Calculated properties

ordered Rb1.5K0.5TlCl3 [No. 12] / r2SCAN+rVV10 / energy above hull (E_hull) 17 meV atom⁻¹ / cohesive energy E_c 3.24 eV/atom / crystallographic density D_x 3.81 g/cm3 / SOC-corrected formation energy -1.880 eV/atom
EuCO3 [Pnma] / r²SCAN / dν/dP of the highest-wavenumber mode 3.1 cm-1/GPa / γ_i of the highest-frequency mode 0.13 / min. Grüneisen γ (modes ≥ 50 cm-1) -0.6 / bulk modulus B 63 GPa
BiGaO5Zr [No. 15], conduction electrons / r2SCAN with spin–orbit coupling / 300 K Seebeck coefficient when doped to 1e+18 carriers per cubic centimeter -606 uV/K / 300 K Seebeck coefficient when doped to 1e+19 carriers per cubic centimeter -409 uV/K / 300 K Seebeck coefficient when doped to 1e+20 carriers per cubic centimeter -220 uV/K / 300 K Seebeck coefficient when doped to 1e+21 carriers per cubic centimeter -74 uV/K
RbF·H2O [No. 62] / r2SCAN with spin–orbit coupling / energy separation of the spin-split valence bands 0.00 meV / spin-splitting coefficient α_VB 0.00 eV Å / spin-orbit-induced spin splitting in the conduction band 0.00 meV / coefficient α of the linear-in-k spin splitting in the conduction band 0.00 eV Å
BCsN2Na2 [No. 139] / PET-OMAD-S (machine-learned potential) / bulk elastic modulus 43 GPa
Bi2CaMg2(0001) slab [No. 164], terminated by Mg over Bi / r2SCAN+rVV10 / calculated forbidden gap width at the crystal surface 1.05 eV
C16H11Cl2CuN3O2 [No. 2] / r2SCAN+rVV10 shifted to the HSE06 gap / RI at 589 nm (33° from the c axis) 1.59 / index of refraction at 15° to the a-axis for a wavelength of 589 nm 1.99 / refractive index at 589 nm for light polarized at 38° to b 2.00
Ag2FeKO8V2 [No. 147], neutral vanadium-on-silver antisite defect, supercell of 42 atoms / HISS (remark: not the ground state) / calculated HOMO-LUMO gap 0.135 eV / total spin moment per cell 15 μ_B / largest atomic spin magnetic moment 3.826 μ_B